DFT results

Pd$_{8}$SiTe$_{2}$ (C2/m); DFT-HSE06; calculated E$_{gap}$ with SO coupling 0.00 eV
TlPmMgBr6 (P-31c); r²SCAN+rVV10 shifted to the HSE06 gap (remark: 4f levels left out); photon energy at which the direct absorption coefficient reaches 1 μm⁻¹ 4.68 eV; calculated optical absorption onset relative to E$_{g}$ 0.39 eV; photon energy at which the direct absorption coefficient reaches 10 μm⁻¹ 4.83 eV; direct contribution to the absorption coefficient at 589 nm 0.00 per μm; maximum theoretical PV efficiency for a 0.5-micrometer-thick absorber (direct absorption only) 0.0 %
NiPt$_{3}$Al$_{8}$ (Pm$\bar{3}$m); EAM (force field) (remark: without LO-TO splitting); highest phonon wavenumber at q = 0 (without LO–TO splitting) 312 1/cm
C$_{8}$H$_{9}$NO$_{6}$ (Pc); r²SCAN+rVV10; effective mass of electrons 2.80 m_e
Fe2O2(TeO3) (P21/c); r²SCAN+U (remark: without LO-TO splitting); highest phonon wavenumber at q = 0 (without LO–TO splitting) 773 1/cm
MoAl2 (P6222), (0001) surface; DFT-r2SCAN; electron work function 4.33 eV
Y4PtGe8 (Pmm2); DFT-r2SCAN; N(E$_{F}$) with SOC 0.33 per eV per atom
CaRh$_{2}$Ge$_{2}$ (001) surface (I4/mmm), terminated by a half layer of Ca, with Ge beneath; DFT-r2SCAN; isotropic surface stress f (tensile positive) 0.6 N/m
CdTaO$_{3}$F (P2$_{1}$/m); DFT-r2SCAN; ⟨V$_{Bader}$⟩(Cd) 14.8 Å³; ⟨V$_{Bader}$⟩(Ta) 9.6 Å³; ⟨V$_{Bader}$⟩(O) 14.9 Å³; ⟨V$_{Bader}$⟩(F) 13.7 Å³
AgTa$_{4}$S$_{8}$ (Pm); r²SCAN+rVV10; elastic tensor component C$_{46}$ -3.1 GPa
C$_{22}$H$_{22}$CoN$_{4}$O$_{6}$ (P$\bar{1}$); DFT-HSE06; calculated minimum direct band gap 3.27 eV
C$_{10}$H$_{16}$O$_{2}$ (Cc); r²SCAN+rVV10; elastic tensor component C$_{11}$ 30.0 GPa; elastic tensor component C$_{12}$ 7.3 GPa; elastic tensor component C$_{13}$ 8.9 GPa; elastic tensor component C$_{22}$ 25.4 GPa; elastic tensor component C$_{23}$ 11.3 GPa; elastic tensor component C$_{33}$ 19.7 GPa
Sc$_{2}$GeS (I$\bar{4}$2d); BEEF-vdW; formation enthalpy -0.90 eV per atom
Sr2GaWO6 (10-2) (P21/c), top layer a half-occupied layer of Ga, then O; r²SCAN+U; surface energy 0.70 J/m^2
Fr$_{2}$RhF$_{5}$ (P4/mmm); rMS-RPBEl; formation enthalpy -2.08 eV per atom
FeCo$_{2}$Pt$_{5}$ (Imma); DFT-r2SCAN; cell volume per atom 14.1 Å³ per atom
hexagonal SrAg$_{5}$(0001)/hexagonal Na$_{3}$As(0001) junction; r²SCAN+rVV10; shortest distance across the interface 2.67 Å; interface dipole Δ 1.89 eV
GeO (Pmma); rev-vdW-DF2; cell volume per atom 17.6 Å³ per atom
Pd$_{2}$Te$_{2}$SeS (100) surface (P2$_{1}$), 18.3 Å film; DFT-PBEsol; surface energy 0.35 J/m^2
LaAg$_{2}$BiO$_{2}$S$_{2}$ (P4mm); DFT-r2SCAN (remark: signs depend on the cell's orientation); electronic contribution to the electro-optic coefficient r51 -3.62 pm/V; electronic contribution to the electro-optic coefficient r13 -3.30 pm/V; electronic contribution to the electro-optic coefficient r33 0.77 pm/V
SrCaNi8Sn4 (I422); DFT-r2SCAN; reflectance at a wavelength of 450 nm 37 %; reflectance at a wavelength of 550 nm 39 %; reflectance at a wavelength of 633 nm 43 %; reflectance at a wavelength of 650 nm 45 %
YScNi$_{2}$ (P4/mmm); DFT-r2SCAN; free-carrier plasma frequency 5.80 eV; Fermi velocity v$_{F}$ (rms) 5.79 ×10⁵ m/s; bulk resistivity × electron mean free path 8.61 ×10⁻¹⁶ Ω m²; plasma frequency along the direction where it is lowest 5.77 eV; ω$_{p}$,max 5.81 eV; product of resistivity and electron mean free path along the most favourable axis 8.54 ×10⁻¹⁶ Ω m²
V2CrPd9 (P4/mmm); DFT-r2SCAN; maximum sphere-projected spin moment 3.50 μB
MnHfSnO$_{6}$ (P4$_{2}$nm); r²SCAN + spin-orbit coupling; magnetocrystalline anisotropy coefficient -0.17 MJ/m³; magnetocrystalline anisotropy energy -0.11 meV per magnetic atom
AuF2 (Cmce); r²SCAN+rVV10; V$_{zz}$(F) 18.5 ×10²¹ V/m²; electric field gradient asymmetry η at the fluorine nucleus 0.32
TaMo5 (Cmmm), at 5 GPa; DFT-r2SCAN; minimum optical phonon frequency ω$_{min}$ at the Γ point (imaginary modes negative) 165.7 1/cm
α-Ge$_{3}$N$_{4}$(10$\bar{1}$0)/cubic AlAs(110) junction; r²SCAN+rVV10 with HSE06 band edges; valence-band edge of the film above that of the substrate -0.522 eV; conduction-band edge of the film above that of the substrate 1.32 eV
VPt$_{3}$S$_{2}$Se$_{6}$, Bi-for-S substitution (next to 3 Pt) in a sheet, 1 in 6; DFT-HSE06; calculated maximum bandgap in the neighbourhood of the Fermi energy 0.306 eV; calculated electronic gap between occupied and empty levels 0.234 eV; total spin moment m$_{s}$ of the cell 2.039 μB; largest single-site spin moment (m$_{max}$) 1.276 μB
Y$_{4}$Hf$_{3}$O$_{12}$ (P$\bar{1}$), O vacancy defect, site 2i at 0.33 0.42 0.53; DD-RSH-CAM (remark: further charges may be stable); (+/2+) defect level above the top of the valence band 4.78 eV; (+/2+) defect level below the bottom of the conduction band 2.59 eV; (0/+) defect level above the top of the valence band 5.11 eV; (0/+) defect level below the bottom of the conduction band 2.26 eV
Sr2Ni3GaGe4 (P-4m2); DFT-r2SCAN; average net Bader charge per Sr atom 1.35 e; average net Bader charge per Ni atom -0.39 e; average net Bader charge per Ga atom 0.12 e; average net Bader charge per Ge atom -0.41 e
LiNbO$_{3}$ (Amm2); r²SCAN shifted to the HSE06 gap; photon energy at which the direct absorption coefficient reaches 1 μm⁻¹ 4.16 eV; calculated optical absorption onset relative to E$_{g}$ 0.67 eV; photon energy at which the direct absorption coefficient reaches 10 μm⁻¹ 5.03 eV; direct contribution to the absorption coefficient at 589 nm 0.00 per μm; maximum theoretical PV efficiency for a 0.5-micrometer-thick absorber (direct absorption only) 0.0 %
Ga$_{2}$O$_{3}$ glass, Ta-for-Ga substitution, mean over sites; DFT-r2SCAN (remark: the same calculation in HSE06 failed its lab check; a learned potential made the glass; only 3 of 6 sites gave a value); (+/2+) defect level above the top of the valence band 2.93 eV